HSE gives Zn4TeSe3 (P-43m) a calculated lowest direct bandgap of 2.13 eV, a calculated band gap in the presence of spin-orbit coupling of 1.93 eV and a calculated minimum direct band gap with spin-orbit coupling of 1.93 eV. r²SCAN gives the Ca-Y-Ag-In compound CaYAgIn (F-43m) an elastic tensor component C11 of 66.4 GPa, an elastic tensor component C12 of 48.0 GPa and an elastic tensor component C44 of 40.8 GPa. r2SCAN+rVV10 predicts that the cubic ZrIr3(111)/α-BiNbO4(010) interface has a shortest nearest-neighbor distance across the interface of 2.00 Å and an interfacial dipole shift of 1.22 eV. r2SCAN with HSE06 band edges gives V_Ba in NaBa4Sb3O12 (Im-3m) (in the growth that favours it most) an E_f(q = +2, EF = E_VBM) of 4.62 eV, an E_f(q = 0, EF = E_VBM) of 5.43 eV, an E_f(q = -1, EF = E_VBM) of 5.49 eV and an E_f(q = -2, EF = E_VBM) of 6.47 eV. r²SCAN predicts that Ca3(BO3)2 (R-3c) has a shear modulus μ of 39 GPa and a Young modulus of 103 GPa. HSE predicts that the Ti-Cu-Bi compound Ti4CuBi2 (I4/mcm) has a calculated Eg of 0.0 eV. LDA gives RuCu5Pd3 (Imm2) a net spin moment of 0.1 Bohr magnetons per atom. HSE predicts that a (11-20)-oriented surface of Cs2NaFeH6 (cesium sodium iron hydride) (P-3m1) (9.2 Å film) has a net spin moment of 0.1 Bohr magnetons per atom.